Calculations on RbTlCl3 in R-3 with r2SCAN+rVV10 yield a ΔHf of -1.57 eV/atom.
With r2SCAN, we obtain for interstitial copper at the interface of Si0.5Ge0.5 grown on (110)-oriented silicon (1.19×10¹⁴ cm⁻²) (remark: the alloy is an ordered stand-in) a ΔE_seg (bulk Si → interface) of 0.01 eV, a dopant energy at the interface relative to that in bulk Si0.5Ge0.5 of -0.20 eV and a site energy inside Si0.5Ge0.5 with respect to that inside Si of 0.21 eV.